We ran r²SCAN on Zr2TaC3 (space group No. 71) and found that its unit-cell volume is 147.8 Å³ and its number of atoms in the cell is 12.
We ran B3LYP on Li (space group Im-3m) and found that its volume of the unit cell (2 atoms) is 40.30 Å³ and its volume per atom is 20.15 Å³.
We ran r2SCAN+D3(BJ) on SiNH6F (space group No. 160) and found that its unit cell volume (hexagonal axes, 27 atoms) is 267.9 Å³ and its volume per atom is 9.921 Å³.
When SmNiGe (space group I41md) is calculated with r²SCAN, the unit cell volume (Z = 4) is 234.1 Å³.
When Co2Al5 (space group P63/mmc) is calculated with r2SCAN+rVV10, the volume of the conventional unit cell (Z = 4) is 375.5 Å³.
When Na4CuO3 (space group Cc) is calculated with LDA, the unit cell volume is 430.4 Å³, the number of formula units Z is 4 and the volume per atom is 13.45 Å³.
When Hf6ZnAg5 (space group No. 35) is calculated with r2SCAN+rVV10, the volume of the conventional unit cell is 453.0 Å³ and the number of formula units Z is 2.
When Sc3GaO6 (space group No. 148) is calculated with r²SCAN, the unit-cell volume (hexagonal axes) is 681.7 Å³ and the number of atoms in the cell is 60.
We ran LDA on CaYRh2 (space group No. 123) and found that its unit-cell volume (Z = 1) is 74.91 Å³ and its volume per atom is 18.73 Å³.
We ran PET-MAD-S 1.6 (machine-learned potential) on Pb6CdSTe6 (space group No. 160) and found that its volume of the conventional unit cell (hexagonal axes, 42 atoms) is 1377 Å³.
When bct indium is calculated with PET-OMat-S (machine-learned potential), the volume of the conventional unit cell is 55.02 Å³ and the number of atoms in the cell is 2.
We ran HSE on Cu2InS3 (space group No. 43) and found that its conventional cell volume is 1927 Å³ and its number of formula units Z is 16.
When Rb5Cl2F3 (space group No. 12) is calculated with r2SCAN+rVV10, the unit cell volume is 544.8 Å³ and the number of formula units Z is 2.
We ran GGA-PBEsol on Sc4GeO8 (space group C2/m) and found that its volume of the unit cell is 307.8 Å³ and its number of formula units Z is 2.
When RhGe2 (space group No. 225) is calculated with GGA-PBEsol, the unit cell volume (Z = 4) is 201.7 Å³.
When ZrTi3Sb2P2 (space group No. 156) is calculated with r²SCAN, the unit-cell volume (8 atoms) is 150.6 Å³ and the volume per atom is 18.83 Å³.
We ran r²SCAN on Gd2Ti2O7 (space group C2/m) and found that its unit-cell volume is 334.2 Å³ and its number of atoms in the cell is 22.
When CrCu7 (space group Fm-3m) is calculated with r²SCAN, the unit-cell volume (Z = 4) is 382.7 Å³.
When Sr2PtGa (space group No. 160) is calculated with r2SCAN+rVV10, the cell volume V (hexagonal axes, 12 atoms) is 399.6 Å³.
We ran OFR2 on CeNiC2 (space group No. 38) and found that its conventional cell volume (Z = 2) is 102.0 Å³ and its volume per atom is 12.75 Å³.
We ran TPSS on TaNbAu2 (space group No. 123) and found that its volume of the conventional unit cell is 69.34 Å³ and its number of formula units Z is 1.
When MgMo2O4 (space group No. 10) is calculated with r2SCAN+U, the cell volume V (Z = 1) is 81.90 Å³.
We ran r²SCAN on zinc telluride (space group No. 194) (remark: doubtful: it relaxed to a cell whose proportions differ from the given one's by over 8%) and found that its cell volume V (4 atoms) is 121.0 Å³ and its volume per atom is 30.24 Å³.
We ran r²SCAN on Cs2MgAuAs (space group Cmcm) and found that its unit-cell volume (Z = 4) is 686.6 Å³.
When SrFe2Si2 (space group No. 139) is calculated with GGA-PBEsol, the cell volume is 162.9 Å³, the number of atoms in the cell is 10 and the volume per atom is 16.29 Å³.
When LaCu5Ge3 (space group No. 63) is calculated with r²SCAN, the unit cell volume (Z = 4) is 578.5 Å³.
We ran r²SCAN on CaMgTl2 (space group No. 225) and found that its unit cell volume (Z = 4) is 415.2 Å³ and its volume per atom is 25.95 Å³.
When PdAg3N (space group Pm-3m) is calculated with OFR2, the conventional cell volume is 74.94 Å³ and the number of formula units Z is 1.
We ran r²SCAN on Mg3Ag2P2S (space group No. 123) and found that its cell volume is 143.5 Å³, its number of formula units Z is 1 and its volume per atom is 17.93 Å³.
We ran r2SCAN+rVV10 on NiMn2Cr2Se6 (space group No. 164) and found that its cell volume V is 213.0 Å³ and its number of formula units Z is 1.
We ran r²SCAN on Ga3AlBP5 (space group R3m) and found that its cell volume V (hexagonal axes) is 559.3 Å³ and its number of formula units Z is 3.
We ran LDA on dititanium carbide (space group No. 166) and found that its unit cell volume (hexagonal axes, Z = 3) is 112.6 Å³.